Calculated properties

Q: What does DFT-PBE give for the Mn-Ir-Pt compound Mn2IrPt (I4/mmm)?
A: The net spin moment is 0.00 Bohr magnetons per atom.

Task: estimate the DFT-r2SCAN result for Cl11Mo3O3 (Cm) (remark: the magnetic order is undecided).
Answer: net spin moment 0.06 Bohr magnetons per atom